Simulation summary

SmCoSi (P4/nmm), at 3 GPa; PBEsol+DMFT; electronic heat capacity coefficient γ 7.566 mJ/(mol K²)
PtRhAl2 (I-4m2); PBEsol+DMFT; electronic heat capacity coefficient γ 4.028 mJ/(mol K²)
Co7Al (Fm-3m), +1.5% biaxial strain in the (001) plane; PBEsol+DMFT; electronic heat capacity coefficient γ 70.896 mJ/(mol K²)
glassy Hf–Cu (58 at.% Hf and 42 at.% Cu); r²SCAN (remark: a learned potential made the glass); states at Fermi level 0.78 per eV per atom; bare Sommerfeld coefficient 2.2 ×10⁻⁴ k_B/K per atom
Ba7AuBi2O2 (I4/mmm); r2SCAN+rVV10; energy above hull 48 meV/atom; cohesive energy 4.08 eV/atom; states at Fermi level 0.05 per eV per atom; unenhanced Sommerfeld coefficient 1.6 mJ/(mol K²); density 6.52 g/cm³
TiCu8 (I4/mmm); PBEsol+DMFT; electronic heat capacity coefficient γ 19.656 mJ/(mol K²)
ZnAl3 (Cmmm); r²SCAN; energy above hull 29 meV/atom; cohesive energy 3.03 eV/atom; states at Fermi level 0.32 per eV per atom; unenhanced Sommerfeld coefficient 3.04 mJ/(mol K²); density 3.89 g/cm³
Ti4Nb3Bi (P4/mmm); r²SCAN; energy above hull 55 meV/atom; cohesive energy 5.08 eV/atom; states at Fermi level 0.76 per eV per atom; unenhanced Sommerfeld coefficient 14.24 mJ/(mol K²); density 7.69 g/cm³; formation energy with spin-orbit coupling -0.021 eV/atom
HfO2 (P42/nmc), at 2.5 GPa; PBEsol; entropy at 298.15 K 59.37 J/(mol K); vs experimental value: HfO2 (monoclinic, P21/c) at ambient pressure: standard entropy 59.4 J/(mol K) (298 K)
Zr5Al2C3 (R-3m); r²SCAN; energy above hull 30 meV/atom; cohesive energy 6.66 eV/atom; states at Fermi level 0.26 per eV per atom; unenhanced Sommerfeld coefficient 6.2 mJ/(mol K²); density 5.48 g/cm³
Lu3HgN (Pm-3m); r²SCAN; energy above hull 16 meV/atom; cohesive energy 4.75 eV/atom; states at Fermi level 0.09 per eV per atom; unenhanced Sommerfeld coefficient 1.05 mJ/(mol K²); density 12.31 g/cm³; formation energy with spin-orbit coupling -1.137 eV/atom
CaSnAs (P4/nmm); r2SCAN+rVV10, harmonic, at constant volume; harmonic heat capacity at 298 K by r2SCAN 71.7 J/(mol K)